formula, symmetry, functional, result
VCo2O5, "C2/c, monoclinic", HSE06 hybrid DFT, volume of the unit cell 378.6 Å³; number of atoms in the cell 32
TaAg4W3, Im-3m, EAM (force field), volume of the unit cell 268.6 Å³; number of atoms in the cell 16
CrNb5, "Cmmm, orthorhombic", PET-OMat-S (machine-learned potential), volume of the unit cell 207.0 Å³; number of formula units Z 2
Sr2AgOsO6, P-1, r2SCAN meta-GGA, volume of the unit cell (20 atoms) 275.4 Å³; volume per atom 13.77 Å³